[the Bethe-Salpeter equation (on r2SCAN's bands, from G0W0's gap)] orthorhombic rubidium hafnium selenide Rb2HfSe3 (Cmcm): computed lowest dipole-allowed excitonic transition energy (using the G_0W_0 gap) = 2.48 eV
[the Bethe-Salpeter equation (on r2SCAN's bands, from G0W0's gap)] triclinic MgTi2O2(PO4)2 (P-1), gap: G0W0: computed lowest dipole-allowed excitonic transition energy (using the G_0W_0 gap) = 3.99 eV
[the Bethe-Salpeter equation (on r2SCAN's bands, from G0W0's gap)] Na3VO3S (R3c), gap: G0W0: computed lowest dipole-allowed excitonic transition energy (using the G_0W_0 gap) = 3.84 eV
[the Bethe-Salpeter equation (on r2SCAN's bands, from G0W0's gap)] rhombohedral K2Al2As2O7 (R-3m), gap: G0W0: computed lowest dipole-allowed excitonic transition energy (using the G_0W_0 gap) = 5.87 eV
[the Bethe-Salpeter equation (on r2SCAN's bands, from G0W0's gap)] ilmenite-type ZnTiO3 (R-3), gap: G0W0: computed lowest dipole-allowed excitonic transition energy (using the G_0W_0 gap) = 4.57 eV
[the Bethe-Salpeter equation (on r2SCAN's bands, from G0W0's gap)] BaAl4O7 (C2/c), gap: G0W0: computed lowest dipole-allowed excitonic transition energy (using the G_0W_0 gap) = 6.09 eV
[the Bethe-Salpeter equation (on r2SCAN's bands, from G0W0's gap)] tetragonal potassium orthovanadate (I-42m), gap: G0W0: computed lowest dipole-allowed excitonic transition energy (using the G_0W_0 gap) = 4.25 eV
[the Bethe-Salpeter equation (on r2SCAN's bands, from G0W0's gap)] alpha-aluminum arsenate, gap: G0W0: computed lowest dipole-allowed excitonic transition energy (using the G_0W_0 gap) = 7.19 eV
[the Bethe-Salpeter equation (on r2SCAN's bands, from G0W0's gap)] rhombohedral aluminum oxyhydroxide (R3m), gap: G0W0: computed lowest dipole-allowed excitonic transition energy (using the G_0W_0 gap) = 8.97 eV
[the Bethe-Salpeter equation (on r2SCAN's bands, from G0W0's gap)] trigonal Li2CaNH (P3m1), gap: G0W0: computed lowest dipole-allowed excitonic transition energy (using the G_0W_0 gap) = 3.03 eV
[the Bethe-Salpeter equation (on r2SCAN's bands, from G0W0's gap)] orthorhombic potassium platinum hydride K2PtH2 (Fddd), gap: G0W0: computed lowest dipole-allowed excitonic transition energy (using the G_0W_0 gap) = 2.42 eV